Calculated properties

Within DFT-r2SCAN, Rb4HIBr2 in P2/m is found to have a cell volume V of 333.4 Å³ and a number of atoms in the cell of 8. calcium chloride in Fm-3m was studied in DFT-PBEsol, where its volume of the conventional unit cell (Z = 4) equals 291.5 Å³. VRbCl3 in P63/mmc was studied in r2SCAN+rVV10, where its unit cell volume equals 248.0 Å³ and its number of formula units Z equals 2. matlockite-type calcium hydride bromide was studied in DFT (LDA), where its volume of the unit cell (Z = 2) equals 105.7 Å³. Zn2ZrMg in P4/mmm was studied in MACE-MPA-0 (machine-learned potential), where its unit cell volume (4 atoms) equals 71.21 Å³. Within r2SCAN+D4, lithium borohydride in Pnma is found to have a unit-cell volume of 200.6 Å³ and a number of atoms in the cell of 24. SnRuPr in Pnma was studied in DFT-r2SCAN, where its unit cell volume (Z = 4) equals 275.2 Å³. ZnEuGeS4 in Fddd was studied in vdW-DF-cx, where its unit cell volume (Z = 32) equals 4874 Å³. Within DFT-PBEsol, KCuF2 in R-3m is found to have a unit cell volume (hexagonal axes) of 242.0 Å³ and a number of formula units Z of 3. Y7As3Se6 in P-31m was studied in DFT-r2SCAN, where its unit cell volume equals 438.2 Å³, its number of atoms in the cell equals 16 and its volume per atom equals 27.39 Å³. Ti2ZrCaO7 in C2 was studied in optB88-vdW, where its cell volume V (Z = 2) equals 314.8 Å³ and its volume per atom equals 14.31 Å³. GaTi6BSb in P-6 was studied in DFT-r2SCAN, where its volume of the unit cell equals 143.6 Å³, its number of atoms in the cell equals 9 and its volume per atom equals 15.95 Å³. Hg2GeSiP4 in I-4 was studied in DFT-HSE06, where its cell volume equals 347.7 Å³ and its number of formula units Z equals 2. Within DFT-r2SCAN, rhombohedral perovskite lanthanum gallate is found to have a cell volume V (hexagonal axes) of 353.7 Å³ and a number of atoms in the cell of 30. Within SevenNet-l3i5 (machine-learned potential), hcp Au in P63/mmc is found to have a cell volume V of 36.36 Å³, a number of atoms in the cell of 2 and a volume per atom of 18.18 Å³. NiMoTi4 in P4/mmm was studied in DFT-PBEsol, where its cell volume V equals 89.41 Å³ and its number of atoms in the cell equals 6. Within r2SCAN+D3(BJ), Ti3Se2 in I4/mmm is found to have a cell volume (Z = 2) of 182.8 Å³. ZnCdMg6O8 in P4/mmm was studied in DFT-r2SCAN, where its unit cell volume equals 160.0 Å³ and its number of formula units Z equals 1. WGdO3N in Cc was studied in r2SCAN+rVV10, where its volume of the conventional unit cell (Z = 4) equals 306.2 Å³. ScHfN2 in P63/mmc was studied in DFT-PBEsol, where its unit cell volume equals 90.68 Å³ and its number of atoms in the cell equals 8. Within DFT-r2SCAN, Al4InP5 in Imm2 is found to have a unit cell volume of 429.4 Å³ and a number of formula units Z of 2. IGZO in R3m was studied in BLYP, where its unit-cell volume (hexagonal axes, Z = 3) equals 265.4 Å³ and its volume per atom equals 12.64 Å³. Within DFT-PBE, PdRu5Ge2Si in Amm2 is found to have a cell volume V of 263.0 Å³ and a number of formula units Z of 2. Within DFT (LDA), InGa3P3Sb in R3m is found to have a cell volume (hexagonal axes) of 551.0 Å³ and a number of formula units Z of 3.